DFT results

Within r2SCAN, Co16 Hg1 Ru47 [No. 8] is found to have a volume of the unit cell (Z = 2) of 1647 Å³.
Within PBEsol, Ra5Cu2As2F6 [R-3m] is found to have a volume of the unit cell (hexagonal axes) of 1034 Å³ and a number of formula units Z of 3.